Task: estimate the r2SCAN+rVV10 result for Cs3Nb2Br9 [P63/mmc].
Answer: theoretical bandgap energy 0.71 eV